Simulation summary

Task: estimate the PBEsol+DMFT at 600 K with a fixed double counting result for WMn3Al4Si4 (space group C2).
Answer: magnetic-ion contribution to the states at the poorer edge of the DMFT gap (0 if there is no gap or a wide band sets it) 0.00 %

Q: What does r²SCAN+DMFT at 600 K with a fixed double counting give for Nb2Mo2C3 (space group C2/m)?
A: The magnetic-ion contribution to the states at the poorer edge of the DMFT gap (0 if there is no gap or a wide band sets it) is 0.00 %.

Task: estimate the PBEsol+DMFT at 600 K with a fixed double counting result for CdTi2Se4 (space group Fd-3m) (double counting: fixed, bands: pbesol, kelvin: 600).
Answer: magnetic-ion contribution to the states at the poorer edge of the DMFT gap (0 if there is no gap or a wide band sets it) 0.00 %

Q: What does PBEsol+DMFT at 600 K with a fixed double counting give for NbMn2NiAs2 (space group Pmc21)?
A: The magnetic-ion contribution to the states at the poorer edge of the DMFT gap (0 if there is no gap or a wide band sets it) is 0.00 %.